1. Zr3Cu5Al6 (space group #59): r2SCAN meta-GGA conventional cell volume (28 atoms) 434.0 Å³
2. Li2MgC2O6 (space group #148): r2SCAN meta-GGA conventional cell volume (hexagonal axes) 297.2 Å³, number of formula units Z 3
3. CuPt-type In0.5Ga0.5As: r2SCAN meta-GGA conventional cell volume (hexagonal axes) 307.5 Å³, number of atoms in the cell 12
4. InAlO3 (space group #62): r2SCAN meta-GGA conventional cell volume (20 atoms) 195.8 Å³
5. LaPb3 (space group #221): MACE-MPA-0 (machine-learned potential) conventional cell volume 121.9 Å³, number of atoms in the cell 4, volume per atom 30.46 Å³
6. LaN (space group #160): r2SCAN meta-GGA conventional cell volume (hexagonal axes, Z = 3) 112.6 Å³
7. Hf3TiS2Se6 (space group C2): PET-OMAD-S+D3(BJ) (machine-learned potential) conventional cell volume (24 atoms) 506.9 Å³
8. HfTeSe2S2 (space group P-1): HSE06+D3(BJ) conventional cell volume 283.6 Å³, number of atoms in the cell 12
9. Ta2TiGe3C6 (space group #156): r2SCAN meta-GGA conventional cell volume 155.3 Å³, number of atoms in the cell 12
10. Rb3Pd2H3 (space group #139): r2SCAN meta-GGA conventional cell volume (Z = 2) 366.9 Å³
11. Bi2SeCl (space group R-3m): r²SCAN+rVV10 conventional cell volume (hexagonal axes) 761.5 Å³, number of atoms in the cell 24, volume per atom 31.73 Å³
12. YPdIn (space group #189): TM conventional cell volume (9 atoms) 192.4 Å³